Sr2ZnPdO5 (space group Cmc2_1, #36), nitrogen incorporated on the oxygen sublattice, at (0, 0.27, 0.03), Wyckoff 4a by r2SCAN with HSE06 band edges -> zero-phonon line (ZPL) for hole capture at q = -1 1.71 eV, reorganisation energy λ for hole capture by a centre of charge -1 0.44 eV, average vibrational quantum for hole capture by a center of charge -1 48 meV, lower limit on the Huang–Rhys factor for hole capture by a center of charge -1 9.1, classical activation energy for non-radiative capture of a hole by the defect with charge -1 0.93 eV, luminescence peak if a centre of charge -1 captures a hole radiatively 1.27 eV
Ca5Ga6O14 (space group Cmc2_1, #36), magnesium incorporated on the gallium sublattice, Wyckoff position 8b at (0.24, 0.1, 0.27) by r2SCAN with HSE06 band edges -> 0–0 transition energy for electron capture starting from charge state 0 3.39 eV, reorganisation energy λ for electron capture by a centre of charge 0 1.22 eV, mean energy of the phonons coupled to electron capture by a center of charge 0 53 meV, lower bound on the Huang–Rhys factor S for electron capture in charge state 0 22.9, classical barrier for nonradiative electron capture in the 0 charge state 0.97 eV, peak emission energy Eem for electron capture at charge 0 (if radiative) 2.18 eV
ZnBeTe2 (space group Pmn2_1, #31), fluorine incorporated on the tellurium sublattice, at (0, 0.39, 0.27), Wyckoff 2a by r2SCAN+rVV10 with HSE06 band edges -> zero-phonon line (ZPL) for hole capture at q = 0 1.61 eV, reorganisation energy λ for hole capture by a centre of charge 0 0.82 eV, average vibrational quantum for hole capture by a center of charge 0 18 meV, lower limit on the Huang–Rhys factor for hole capture by a center of charge 0 45.7, classical activation energy for non-radiative capture of a hole by the defect with charge 0 0.19 eV, luminescence peak if a centre of charge 0 captures a hole radiatively 0.79 eV
AlICl6 (space group P2_1, #4), oxygen incorporated on the chlorine sublattice, at (0.19, 0.81, 0.95), Wyckoff 2a by r2SCAN+rVV10 with HSE06 band edges -> 0–0 transition energy for electron capture starting from charge state 0 1.28 eV, reorganisation energy λ for electron capture by a centre of charge 0 0.84 eV, mean energy of the phonons coupled to electron capture by a center of charge 0 47 meV, classical barrier for nonradiative electron capture in the 0 charge state 0.06 eV
15R-SiC, silicon on the carbon site, at (0, 0, 0.05), Wyckoff 3a by r2SCAN with HSE06 band edges -> 0–0 transition energy for electron capture starting from charge state +1 2.27 eV, reorganisation energy λ for electron capture by a centre of charge +1 0.25 eV, mean energy of the phonons coupled to electron capture by a center of charge +1 90 meV, lower bound on the Huang–Rhys factor S for electron capture in charge state +1 2.8, classical barrier for nonradiative electron capture in the +1 charge state 3.98 eV, peak emission energy Eem for electron capture at charge +1 (if radiative) 2.01 eV